Computed values

Q: What does PET-OMat, harmonic, on a structure that the potential relaxed and DFT didn't give for BaY₃InSi₂ (Pm, No. 6)?
A: The upper-to-lower edge frequency ratio of the lowest phonon band gap (machine-learning potential, 1 if no gap) is 1.15, the zero-point energy from a machine-learned potential is 26.2 meV/atom and the vibrational entropy at 298 K from a machine-learning potential is 273.7 J/(mol K).

Task: estimate the DFT-r2SCAN result for LaAmS₃ (Pnma, No. 62).
Answer: energy above the ground-state hull 15 meV/atom, atomization energy per atom 5.27 eV atom⁻¹, electronic density of states at the Fermi level N(EF) 0.44 per eV per atom, bare Sommerfeld coefficient 5.25 mJ/(mol K²), ρ 6.60 g/cm3 and formation energy with SOC -2.284 eV atom⁻¹

Task: estimate the DFT-r2SCAN result for NaTa₃O₈ (Ibam, No. 72).
Answer: phonon entropy Sph(50 K) 16 J/(mol K), phonon entropy Sph(100 K) 60 J/(mol K), phonon entropy Sph(200 K) 154 J/(mol K), phonon entropy Sph(298 K) 235 J/(mol K), phonon entropy Sph(600 K) 412 J/(mol K) and phonon entropy Sph(1000 K) 556 J/(mol K)

Task: estimate the DFT-r2SCAN result for Zr₆PtIn₂ (P6̄2m, No. 189).
Answer: energy above the ground-state hull 15 meV/atom, atomization energy per atom 5.46 eV atom⁻¹, electronic density of states at the Fermi level N(EF) 0.87 per eV per atom, bare Sommerfeld coefficient 18.36 mJ/(mol K²), ρ 8.04 g/cm3 and formation energy with SOC -0.507 eV atom⁻¹

Task: estimate the PBEsol+DMFT result for Hf₂VS₂Se₄ (P3̄m1, No. 164) (-1.6% uniaxial strain along [0001]).
Answer: electronic heat capacity coefficient 31.707 mJ/(mol K²)

Task: estimate the r2SCAN+U+rVV10 result for RbMnSn₂Br₈ (P1̄, No. 2).
Answer: energy above the ground-state hull 124 meV/atom, electronic density of states at the Fermi level N(EF) 0.16 per eV per atom, bare Sommerfeld coefficient 4.6 mJ/(mol K²), ρ 4.31 g/cm3 and formation energy with SOC -1.021 eV atom⁻¹

Task: estimate the r2SCAN+rVV10 result for BaPtAs₂ (P2/m, No. 10).
Answer: energy above the ground-state hull 22 meV/atom, atomization energy per atom 4.59 eV atom⁻¹, electronic density of states at the Fermi level N(EF) 0.11 per eV per atom, bare Sommerfeld coefficient 1.04 mJ/(mol K²), ρ 8.01 g/cm3 and formation energy with SOC -0.956 eV atom⁻¹

Q: What does PBEsol+DMFT give for Ni₂AuCd (P4/mmm, No. 123) (-1% uniaxial strain along [100])?
A: The electronic heat capacity coefficient is 15.940 mJ/(mol K²).

Q: What does DFT-r2SCAN give for ZrCuAg (P6̄m2, No. 187)?
A: The energy above the ground-state hull is 81 meV/atom, the atomization energy per atom is 4.21 eV atom⁻¹, the electronic density of states at the Fermi level N(EF) is 0.63 per eV per atom, the bare Sommerfeld coefficient is 4.44 mJ/(mol K²) and the ρ is 8.61 g/cm3.

Task: estimate the PBEsol+DMFT result for NiRhPdGa (F-43m) (+1% biaxial strain in the (001) plane).
Answer: electronic heat capacity coefficient 35.124 mJ/(mol K²)

Task: estimate the DFT-r2SCAN result for YRh₂Ir (R3̄m, No. 166).
Answer: energy above the ground-state hull 54 meV/atom, atomization energy per atom 6.11 eV atom⁻¹, electronic density of states at the Fermi level N(EF) 0.91 per eV per atom, bare Sommerfeld coefficient 8.60 mJ/(mol K²), ρ 11.71 g/cm3 and formation energy with SOC -0.588 eV atom⁻¹

Q: What does PBEsol+DMFT give for TiIr (Pmma, No. 51)?
A: The electronic heat capacity coefficient is 4.290 mJ/(mol K²).

Q: What does r2SCAN+rVV10 give for CaPdBi (F-43m)?
A: The energy above the ground-state hull is 54 meV/atom, the atomization energy per atom is 3.84 eV atom⁻¹, the electronic density of states at the Fermi level N(EF) is 0.71 per eV per atom, the bare Sommerfeld coefficient is 5.07 mJ/(mol K²), the ρ is 7.80 g/cm3 and the formation energy with SOC is -0.752 eV atom⁻¹.

Task: estimate the r2SCAN+rVV10 result for Te₀.₅₁As₀.₂₅Ge₀.₂₄ glass (remark: a learned potential made the glass).
Answer: vibrational entropy S_vib at 300 K 5.36 k_B per atom and vibrational zero-point energy 22.6 meV/atom

Q: What does DFT-r2SCAN give for VCuSi (Pnma, No. 62)?
A: The energy above the ground-state hull is 59 meV/atom, the atomization energy per atom is 4.73 eV atom⁻¹, the electronic density of states at the Fermi level N(EF) is 0.29 per eV per atom, the bare Sommerfeld coefficient is 2.01 mJ/(mol K²) and the ρ is 6.23 g/cm3.

Q: What does PET-OMAD-S (machine-learned potential) give for B2 RuHf (Pm3̄m, No. 221)?
A: The linear CTE α_avg (300 K) is 6.736 ×10⁻⁶ K⁻¹, the mode-averaged Grüneisen parameter at T = 300 K is 1.660, the constant-pressure heat capacity (Cp) at 300 K is 47.98 J/(mol K) and the standard entropy at 298.15 K is 67.78 J/(mol K).